Calculated properties

According to DFT (r2SCAN), a dilute Mn impurity in Mo$_{15}$S$_{19}$ (P6$_{3}$/m) (remark: it replaces S; with a chemical potential of -1.47 eV for the replaced atom) has a solution enthalpy referenced to the pure solute element of -0.09 eV. At the DFT (r2SCAN) level, a dilute Hf impurity in C54 TiGe$_{2}$ (remark: it replaces Ti; with a chemical potential of -1.33 eV for the replaced atom) shows a solution enthalpy referenced to the pure solute element of -1.30 eV. According to DFT (r2SCAN), a dilute Si solute in Ti3AlC (Pm-3m) (remark: it replaces Al; with a chemical potential of -0.95 eV for the replaced atom) has a solution enthalpy referenced to the pure solute element of -0.96 eV. According to DFT (r2SCAN), a dilute Al impurity in Ta$_{3}$S$_{2}$ (Aem2) (remark: it replaces Ta; with a chemical potential of -0.21 eV for the replaced atom) has a solution enthalpy referenced to the pure solute element of -0.02 eV. According to DFT (r2SCAN), a dilute Pt impurity in Ga$_{4}$Mn (Im-3m) (remark: it replaces Ga; with a chemical potential of -0.08 eV for the replaced atom) has a solution enthalpy referenced to the pure solute element of -0.39 eV. According to DFT (r2SCAN), a dilute Nb solute in BaTiCuAs2 (I-4m2) (remark: it replaces Ti; with a chemical potential of -1.73 eV for the replaced atom) has a solution enthalpy referenced to the pure solute element of -0.55 eV. At the DFT (r2SCAN) level, a dilute V solute in Ti7SiN8 (Fm-3m) (remark: it replaces Si; with a chemical potential of 0.0 eV for the replaced atom) shows a solution enthalpy referenced to the pure solute element of -3.52 eV. According to DFT (r2SCAN), a dilute V impurity in HfGe$_{2}$ (Cmcm) (remark: it replaces Hf; with a chemical potential of -1.44 eV for the replaced atom) has a solution enthalpy referenced to the pure solute element of 0.31 eV. According to DFT (r2SCAN), a dilute Ba solute in Sc4GeS2 (Cmcm) (remark: it replaces Sc; with a chemical potential of 0.0 eV for the replaced atom) has a solution enthalpy referenced to the pure solute element of 1.49 eV. According to DFT (r2SCAN), a dilute Sn impurity in L12 Ni$_{3}$Fe (Pm-3m) (remark: it replaces Fe; with a chemical potential of -0.51 eV for the replaced atom) has a solution enthalpy referenced to the pure solute element of -0.04 eV. At the r2SCAN+rVV10 level, a dilute Ca impurity in mitrofanovite Pt$_{3}$Te$_{4}$ (remark: it replaces Te; with a chemical potential of -0.65 eV for the replaced atom) shows a solution enthalpy referenced to the pure solute element of -1.85 eV.